Calculated properties

C8H8HoNO9 (P-1) | r2SCAN+rVV10 | hole density-of-states effective mass 11 m_0 | 300 K effective density of valence-band states N_V 9.5e+20 per cm³ | VB1–VB2 splitting 0.07 eV
intermetallic Y2IrSn6 (Cmmm) | r2SCAN | electronic density of states at the Fermi level N(E_F) 0.39 per eV per atom
wurtzite cadmium(II) sulfide (P6_3mc) | r2SCAN | minimum optical phonon frequency ω_min at the Γ point (imaginary modes negative) 41.99 cm-1 | average lattice thermal conductivity at 300 K 14.63 W/(m·K) | lattice thermal conductivity perpendicular to the c axis at 300 K 14.37 W/(m·K) | lattice thermal conductivity κ_L along c at 300 K 15.14 W/(m·K) | lattice thermal conductivity (κ_xx + κ_yy + κ_zz)/3 at 300 K with one isotope per element 15.41 W/(m·K); vs measured: thermal conductivity = 20 W/(m K) (300 K, approximate), thermal conductivity = 14 W/(m K) (greenockite, in the basal plane), thermal conductivity = 20 W/(m K) (along c, 300 K)
hexagonal zirconium(II) oxide (P-62m) | r2SCAN | direction-averaged coefficient of linear thermal expansion (CLTE) at 300 K 6.4 ppm/K | mean α_L (300–1000 K) 7.6 ppm/K | direction-averaged linear thermal expansivity at 300 K from a full quasi-harmonic calculation 6.6 ppm/K | thermodynamic Gruneisen parameter (300 K) 1.53 | thermal pressure slope α_V·K_T at 300 K 3.9 MPa/K | volumetric expansion from zero-point vibrations relative to the static lattice 0.61 % of volume
tetragonal strontium molybdate(VI), chlorine at the oxygen position (Cl_O), at the chemical potential limit most favorable to the defect | r2SCAN with HSE06 band edges | formation energy ΔE_f with the Fermi level at the center of the bandgap 1.15 eV
Lu2CTe (P63/mmc) | r2SCAN | real part of the dielectric function at 633 nm 9.8 | imaginary part of the dielectric constant at a wavelength of 633 nm 8.2
KThSb2Se6 (P21/c) | r2SCAN+rVV10 | V_zz(K) 1.07 ×10²¹ V/m² | quadrupole asymmetry parameter for potassium 0.31 | magnitude of the K quadrupole coupling constant 1.55 MHz | K NQR frequency ν_NQR (highest line) 0.790 MHz | V_zz(Th) -10.6 ×10²¹ V/m² | quadrupole asymmetry parameter for thorium 0.65
CuMg2AlSe4 (I-42m) | r2SCAN | m* of holes parallel to the (001) plane 3.5 m_0 | hole effective mass along [001] 3.0 m_0
germanium diarsenide (GeAs2) (Pbam), free-standing 2D crystal, number of layers: 2 | PBEsol+D3(BJ) | surface ionization energy 4.9 eV
BiMgAtO6 (P312) | r2SCAN | m_e* 0.73 m_0
Hg4SSeTe2 (R3m) | PBEsol | heat of formation -0.1 eV per atom
Mn2NiGe (F-43m) | r2SCAN | heat of formation -0.2 eV per atom